Calculated properties

Compound  Symmetry  System  Theory  Remark  Result
Y4Si2O7S3  I41/amd, No. 141  Zr at the Y position, 16g (0.17, 0.42, 0.88), in the defect's most favourable growth limit  r2SCAN with HSE06 band edges  further charges may be stable  formation energy for E_F in the middle of the band gap 0.77 eV
BaIr4Ge6  I-42m, No. 121  -  r2SCAN meta-GGA  elastically unstable  elastic constant C11 262 GPa; elastic constant C12 71.1 GPa; elastic constant C13 90.3 GPa; elastic constant C33 306 GPa; elastic constant C44 87.6 GPa; elastic constant C66 -18.9 GPa